Calculated properties

r2SCAN+rVV10 shifted to the HSE06 gap predicts that C14H18 (P21/c) has a direct absorption edge (α = 1 μm⁻¹) of 5.60 eV, a theoretical optical absorption onset relative to Eg of 0.22 eV, a direct absorption edge (α = 10 μm⁻¹) of 5.70 eV, an α_dir(589 nm) of 0.00 per μm and a η_max of an ideal 0.5 μm thick solar cell (direct transitions only) of 0.0 %.
r2SCAN shifted to the HSE06 gap predicts that Sc6PoO12 (R-3) has a direct absorption edge (α = 1 μm⁻¹) of 3.40 eV, a theoretical optical absorption onset relative to Eg of 0.01 eV, a direct absorption edge (α = 10 μm⁻¹) of 3.73 eV, an α_dir(589 nm) of 0.00 per μm and a η_max of an ideal 0.5 μm thick solar cell (direct transitions only) of 1.7 %.
r2SCAN+U shifted to the HSE06 gap gives PbFe2F8 (I-42m) a direct absorption edge (α = 1 μm⁻¹) of 4.24 eV, a theoretical optical absorption onset relative to Eg of 0.06 eV, a direct absorption edge (α = 10 μm⁻¹) of 5.18 eV, an α_dir(589 nm) of 0.00 per μm and a η_max of an ideal 0.5 μm thick solar cell (direct transitions only) of 0.0 %.
r2SCAN shifted to the HSE06 gap predicts that Cs2KTl3F6 (C2/m) has a direct absorption edge (α = 1 μm⁻¹) of 4.61 eV, a theoretical optical absorption onset relative to Eg of 0.03 eV, a direct absorption edge (α = 10 μm⁻¹) of 4.95 eV, an α_dir(589 nm) of 0.00 per μm and a η_max of an ideal 0.5 μm thick solar cell (direct transitions only) of 0.0 %.
r2SCAN shifted to the HSE06 gap predicts that TlNpSbO6 (Imma) has a direct absorption edge (α = 1 μm⁻¹) of 3.84 eV, a theoretical optical absorption onset relative to Eg of 0.89 eV, a direct absorption edge (α = 10 μm⁻¹) of 3.99 eV, an α_dir(589 nm) of 0.00 per μm and a η_max of an ideal 0.5 μm thick solar cell (direct transitions only) of 0.3 %.
r2SCAN shifted to the HSE06 gap gives K3ScF6 (P21/c) a direct absorption edge (α = 1 μm⁻¹) of 9.23 eV, a theoretical optical absorption onset relative to Eg of 0.23 eV, a direct absorption edge (α = 10 μm⁻¹) of 9.49 eV, an α_dir(589 nm) of 0.00 per μm and a η_max of an ideal 0.5 μm thick solar cell (direct transitions only) of 0.0 %.
r2SCAN shifted to the HSE06 gap gives Na2Ca3B5O8(SO4)2(OH)2Cl (C2/c) a direct absorption edge (α = 1 μm⁻¹) of 7.97 eV, a theoretical optical absorption onset relative to Eg of 0.46 eV, a direct absorption edge (α = 10 μm⁻¹) of 8.78 eV, an α_dir(589 nm) of 0.00 per μm and a η_max of an ideal 0.5 μm thick solar cell (direct transitions only) of 0.0 %.
r2SCAN+rVV10 shifted to the HSE06 gap predicts that CH6N2 (P21/c) has a direct absorption edge (α = 1 μm⁻¹) of 6.52 eV, a theoretical optical absorption onset relative to Eg of 1.12 eV, a direct absorption edge (α = 10 μm⁻¹) of 7.30 eV, an α_dir(589 nm) of 0.00 per μm and a η_max of an ideal 0.5 μm thick solar cell (direct transitions only) of 0.0 %.
r2SCAN shifted to the HSE06 gap gives Cs4Ca3F10 (I4/mmm) a direct absorption edge (α = 1 μm⁻¹) of 8.60 eV, a theoretical optical absorption onset relative to Eg of 0.20 eV, a direct absorption edge (α = 10 μm⁻¹) of 9.64 eV, an α_dir(589 nm) of 0.00 per μm and a η_max of an ideal 0.5 μm thick solar cell (direct transitions only) of 0.0 %.
r2SCAN shifted to the HSE06 gap predicts that SrHAsO4·H2O (Pbca) has a direct absorption edge (α = 1 μm⁻¹) of 6.47 eV, a theoretical optical absorption onset relative to Eg of 0.31 eV, a direct absorption edge (α = 10 μm⁻¹) of 7.14 eV, an α_dir(589 nm) of 0.00 per μm and a η_max of an ideal 0.5 μm thick solar cell (direct transitions only) of 0.0 %.
r2SCAN+rVV10 shifted to the HSE06 gap predicts that CsMgZnCl5 (C2/c) has a direct absorption edge (α = 1 μm⁻¹) of 5.90 eV, a theoretical optical absorption onset relative to Eg of 0.06 eV, a direct absorption edge (α = 10 μm⁻¹) of 6.59 eV, an α_dir(589 nm) of 0.00 per μm and a η_max of an ideal 0.5 μm thick solar cell (direct transitions only) of 0.0 %.
r2SCAN+rVV10 shifted to the HSE06 gap predicts that C6H14Cl2Na2O9S2 (C2/c) has a direct absorption edge (α = 1 μm⁻¹) of 6.93 eV, a theoretical optical absorption onset relative to Eg of 0.27 eV, a direct absorption edge (α = 10 μm⁻¹) of 7.91 eV, an α_dir(589 nm) of 0.00 per μm and a η_max of an ideal 0.5 μm thick solar cell (direct transitions only) of 0.0 %.